Computed values

1. MnCoNiAl [F-43m]: r2SCAN net moment per formula unit 5.0 μB
2. Cs2SrMnBr6 [P-3m1]: r2SCAN (remark: other calculations of this phase find no net moment) net moment per formula unit 5.0 μB
3. PtNi4 [I4/m]: r2SCAN net moment per formula unit 3.44 μB
4. Li3Ta6W2Ir8Al5Sn3 [R3m]: r2SCAN net moment per formula unit 0.00 μB
5. Mg3Mn3Se4Te2 [P3m1]: HISS (remark: not the ground state) net moment per formula unit 15.0 μB
6. Mn2Nb2O9 [C2/m]: r2SCAN+U net moment per formula unit 0.00 μB
7. Ba2GaTaO6 [Cmcm]: r2SCAN net moment per formula unit 0.00 μB
8. Mg2In2TeS4 [P-3m1]: HSE06+D3 net moment per formula unit 0.00 μB
9. Ca5Y3Mn3Ti5O24 [P1]: r2SCAN+U (remark: the magnetic order is undecided) net moment per formula unit 12.0 μB
10. NiGeWO6 [Pbcn]: r2SCAN+U net moment per formula unit 0.00 μB
11. Rb2La2ZnS5 [P3m1]: r2SCAN+rVV10 net moment per formula unit 0.00 μB
12. Sr5CaRu3H18 [P3m1]: r2SCAN net moment per formula unit 0.00 μB
13. SrNb2O6 [P-3]: r2SCAN net moment per formula unit 0.00 μB
14. Cs3Bi4 [Immm]: r2SCAN+rVV10 net moment per formula unit 0.00 μB
15. Ga5Si9As6 [P-4m2]: r2SCAN net moment per formula unit 0.00 μB
16. Ti6C3O2 [C2/m]: r2SCAN net moment per formula unit 0.00 μB